Simulation summary

With DFT-r2SCAN, we obtain for monoclinic In5BN5P (#8) (remark: doubtful: the result may have an error that comes from the set-up or the analysis) an average first-shell bond length around the In site of 2.215 Å.